Computed values

Task: estimate the hybrid DFT (HSE06) result for calcium triphosphide (CaP3) [C2/m].
Answer: high-frequency dielectric constant ε∞ 12.6, index of refraction 3.54, double refraction 1.095, sub-bandgap reflectance 0.313 and clamped-ion polarisability 15.4 Å³ per formula unit

Task: estimate the DFT (r2SCAN) result for ferroelectric RDP.
Answer: E above hull 0.0 meV atom⁻¹, atomisation energy per atom 4.48 eV per atom and mass density 2.85 g/cm^3
Experiment gives RbH2PO4 (I-42d) a density of 2.805 g/cm³ (single crystal).

Q: What does DFT-PBEsol give for AgPtIn2 [P4/mmm]?
A: The minimum optical phonon frequency ω_min at the Γ point (imaginary modes negative) is 64.80 cm⁻¹.

Q: What does DFT-PBEsol give for Pb2CdS3 [P-3m1] (remark: doubtful)?
A: The orientationally averaged electronic relative permittivity εr,∞ is 14.38 and the static refractive index n(0) averaged over directions is 3.792.

Q: What does r2SCAN+rVV10 with HSE06 band edges give for rock-salt MgO(100)/mullite-type Bi2Al4O9(010)?
A: The valence-band offset (MgO minus Bi2Al4O9) is 0.563 eV and the conduction-band offset (MgO minus Bi2Al4O9) is 3.40 eV.

Task: estimate the r2SCAN+rVV10 result for Bi8Pt3Ca4 [P-4m2].
Answer: dNN(Pt–Bi) 2.72 Å, dNN(Ca–Pt) 3.14 Å and dNN(Bi–Bi) 3.29 Å

Task: estimate the r2SCAN+U+rVV10 result for CoSiC4O4F3 [Cmce].
Answer: Co 3d orbital occupancy per atom 7.9, DOS-weighted average of E − E_VBM over occupied Co 3d states -2.03 eV, Si 3p orbital occupancy per atom 1.1, DOS-weighted average of E − E_VBM over occupied Si 3p states -4.98 eV, C 2p orbital occupancy per atom 2.2 and DOS-weighted average of E − E_VBM over occupied C 2p states -5.47 eV

Q: What does r2SCAN+rVV10 give for Pu3Rb2Se6 [C2/m]?
A: The net spin magnetic moment including spin–orbit interaction is 13.58 μB per formula unit.

Task: estimate the DFT (r2SCAN) result for Ga2CaP2 [P63/mmc] (at 600 K).
Answer: a-axis phonon thermal conductivity κph 5.0 W/(m·K), phonon thermal conductivity along b 5.0 W/(m·K) and phonon thermal conductivity parallel to c 3.9 W/(m·K)

Task: estimate the r2SCAN+rVV10 result for a-(SiO2)0.684(La2O3)0.23(Al2O3)0.086 (remark: a learned potential made the glass).
Answer: Cahill minimum lattice thermal conductivity at room temperature 0.91 W/(m·K), high-T Cahill-Watson-Pohl minimum thermal conductivity 1.0 W/(m·K), longitudinal elastic wave speed 5.09 km/s and vT 2.72 km/s

Q: What does DFT (r2SCAN) give for IrRh5Hf4 [C2/m]?
A: The L* is 77, the a* value is 1, the b* coordinate in CIELAB colour space is 5 and the C* is 5.

Task: estimate the DFT-PBEsol result for PbHf3 [Pm-3m].
Answer: minimum optical phonon frequency ω_min at the Γ point (imaginary modes negative) 101.8 cm⁻¹

Q: What does PET-OMAD-S (machine-learned potential) give for Na2CsCl3 [P-3m1]?
A: The C44 is 15.23 GPa, the Poisson's ratio (Voigt–Reuss–Hill average) is 0.271, the polycrystalline longitudinal sound velocity is 3.498 km/s, the transverse sound velocity vt of the polycrystalline aggregate is 1.961 km/s and the Debye temperature from elastic constants is 215.9 K.

Task: estimate the r2SCAN with HSE06 band edges result for Bi on Ga's site in beta-Ga2O3 [C2/m] (site 4i at 0.34 0 0.19) (remark: further charges may be stable).
Answer: full width at half maximum of the emission band at room temperature for hole capture at charge 0 0.61 eV

Task: estimate the DFT (r2SCAN) result for Ge2ON2 [Cmc21].
Answer: static relative permittivity 7.1

Task: estimate the DFT (r2SCAN) result for NiCe2N2 [I4/mmm].
Answer: σ_abs/V for a small spherical nanoparticle in water at λ = 400–700 nm 19 μm²/μm³ and σ_abs/V for a small spherical nanoparticle in water at λ = 700–1350 nm 7.4 μm²/μm³